First-principles data

| Formula | Space group | Theory | Result |
|---|---|---|---|
| Sn3Ge3Se2Te4 | Cm | PBE0 | cell volume V (24 atoms) 695.8 Å³; volume per atom 28.99 Å³ |
| SnTeS₄ | P2/m | r2SCAN+rVV10 | cell volume V 143.7 Å³; number of formula units Z 1; volume per atom 23.95 Å³ |